First-principles data

Q: What does DFT (r2SCAN) give for tetragonal Mo2Si (space group #140)?
A: The electrons per atom (filled shells, Mo 4d) is 5.3, the band centre from the Fermi level (filled shells, Mo 4d) is -2.73 eV, the electrons per atom (filled shells, Si 3p) is 2.7 and the band centre from the Fermi level (filled shells, Si 3p) is -4.65 eV.

Q: What does DFT (r2SCAN) give for rhombohedral CsSn2(AsO4)3 (space group #167)?
A: The electrons per atom (filled shells, Cs 5p) is 6.0, the band centre from the valence band top (filled shells, Cs 5p) is -5.00 eV, the electrons per atom (filled shells, Sn 5s) is 0.6, the band centre from the valence band top (filled shells, Sn 5s) is -7.34 eV, the electrons per atom (filled shells, Sn 5p) is 0.9 and the band centre from the valence band top (filled shells, Sn 5p) is -4.70 eV.

Task: estimate the DFT (r2SCAN) result for cubic Rb2KHoF6.
Answer: electrons per atom (filled shells, F 2p) 5.7 and band centre from the valence band top (filled shells, F 2p) -0.58 eV

Task: estimate the DFT (r2SCAN) result for WAl6Ge (space group Pm-3).
Answer: electrons per atom (filled shells, W 5d) 5.5, band centre from the Fermi level (filled shells, W 5d) -1.91 eV, electrons per atom (filled shells, Al 3p) 2.0, band centre from the Fermi level (filled shells, Al 3p) -4.27 eV, electrons per atom (filled shells, Ge 4s) 1.4 and band centre from the Fermi level (filled shells, Ge 4s) -8.05 eV